Simulation summary

1. Al4 Mg1 Pt1 in Cmcm: r2SCAN mean Bader charge (Mg) 1.58 e, mean Bader charge (Pt) -4.44 e, mean Bader charge (Al) 0.71 e
2. C18H12Cl2N2O4 in P-1: r2SCAN+rVV10 mean Bader charge (C) 0.32 e, mean Bader charge (H) 0.20 e, mean Bader charge (O) -1.22 e, mean Bader charge (N) -1.35 e, mean Bader charge (Cl) -0.29 e
3. Fe2 Si2 Tb1 in I4/mmm: r2SCAN mean Bader charge (Tb) 1.55 e, mean Bader charge (Fe) 0.05 e, mean Bader charge (Si) -0.83 e
4. Cu2 O12 S3 in C2/c: r2SCAN mean Bader charge (Cu) 1.43 e, mean Bader charge (S) 4.06 e, mean Bader charge (O) -1.25 e
5. C10H10BiN11 in Cmc21: r2SCAN+rVV10 mean Bader charge (Bi) 1.88 e, mean Bader charge (C) 0.20 e, mean Bader charge (N) -0.43 e, mean Bader charge (H) 0.09 e
6. La1 Pd1 Pt2 Sn3 Y2 in Amm2: r2SCAN mean Bader charge (La) 1.50 e, mean Bader charge (Y) 1.75 e, mean Bader charge (Pd) -1.07 e, mean Bader charge (Pt) -1.76 e, mean Bader charge (Sn) -0.14 e
7. MnS2 in C2/m: r2SCAN+rVV10 mean Bader charge (Mn) 1.33 e, mean Bader charge (S) -0.67 e
8. Bi2 Ca1 Mg1 Sr1 in Cmc21: r2SCAN+rVV10 mean Bader charge (Sr) 1.42 e, mean Bader charge (Ca) 1.36 e, mean Bader charge (Mg) 1.48 e, mean Bader charge (Bi) -2.13 e
9. Br2 Cl2 Pu1 in Cmmm: r2SCAN+rVV10 mean Bader charge (Pu) 2.13 e, mean Bader charge (Br) -0.52 e, mean Bader charge (Cl) -0.54 e
10. Ba1 Na1 O4 Pa1 in Imma: r2SCAN mean Bader charge (Na) 0.88 e, mean Bader charge (Ba) 1.56 e, mean Bader charge (Pa) 2.87 e, mean Bader charge (O) -1.33 e
11. Co1 Mn5 O24 P6 in P1: r2SCAN+U mean Bader charge (Co) 1.89 e, mean Bader charge (Mn) 1.91 e, mean Bader charge (P) 3.90 e, mean Bader charge (O) -1.45 e
12. Ir1 Mo1 O6 in P21/c: r2SCAN mean Bader charge (Ir) 2.48 e, mean Bader charge (Mo) 2.88 e, mean Bader charge (O) -0.89 e
13. Ba1 O16 Ta6 in Amm2: r2SCAN mean Bader charge (Ba) 1.63 e, mean Bader charge (Ta) 3.07 e, mean Bader charge (O) -1.25 e
14. Au1 La2 Zn3 in Fmmm: r2SCAN mean Bader charge (La) 1.44 e, mean Bader charge (Au) -1.37 e, mean Bader charge (Zn) -0.50 e
15. Ag1 As2 Cu1 Sr1 in P4/nmm: r2SCAN mean Bader charge (Sr) 1.44 e, mean Bader charge (Cu) 0.12 e, mean Bader charge (Ag) -0.19 e, mean Bader charge (As) -0.68 e
16. NbVMn2 in Fm-3m: r2SCAN mean Bader charge (Nb) 0.48 e, mean Bader charge (V) 0.63 e, mean Bader charge (Mn) -0.56 e
17. As2 Ba4 Bi5 in P2/m: r2SCAN+rVV10 mean Bader charge (Ba) 1.27 e, mean Bader charge (Bi) -0.65 e, mean Bader charge (As) -0.92 e
18. Co5IrPt6 in Immm: r2SCAN mean Bader charge (Co) 0.61 e, mean Bader charge (Ir) -0.12 e, mean Bader charge (Pt) -0.49 e
19. Cr1 La4 O1 S6 in Cm: r2SCAN mean Bader charge (La) 1.96 e, mean Bader charge (Cr) 1.18 e, mean Bader charge (O) -1.37 e, mean Bader charge (S) -1.28 e
20. K2ThSe3 in C2/m: r2SCAN+rVV10 mean Bader charge (K) 0.80 e, mean Bader charge (Th) 2.26 e, mean Bader charge (Se) -1.29 e
21. Hf1 In5 Rh1 in P4/mmm: r2SCAN mean Bader charge (Hf) 1.19 e, mean Bader charge (Rh) -0.94 e, mean Bader charge (In) -0.05 e
22. Cs2PtI4Br2 in I4/mmm: r2SCAN+rVV10 mean Bader charge (Cs) 0.83 e, mean Bader charge (Pt) 0.33 e, mean Bader charge (I) -0.28 e, mean Bader charge (Br) -0.43 e
23. La1 Pd2 Sc1 Zn2 in P-3m1: r2SCAN mean Bader charge (La) 1.50 e, mean Bader charge (Sc) 1.56 e, mean Bader charge (Pd) -1.29 e, mean Bader charge (Zn) -0.24 e
24. Ca3Au4Ga4 in Immm: r2SCAN mean Bader charge (Ca) 1.42 e, mean Bader charge (Au) -1.28 e, mean Bader charge (Ga) 0.21 e